Simulation summary

Q: What does r2SCAN give for Ag2GeSeS2 (space group Cmc2_1)?
A: The m*_DOS (electrons) is 0.16 m₀, the effective conduction band density of states (300 K) is 1.5e+18 per cm³, the splitting between the lowest and second-lowest conduction bands is 1.07 eV, the effective mass of holes is 0.95 m₀, the valence-band density-of-states effective mass is 1.6 m₀ and the 300 K effective density of valence-band states NV is 5.3e+19 per cm³.